Computed values

- ScPb2PO6 (P4/mmm): PBEsol unit cell volume (10 atoms) 118.9 Å³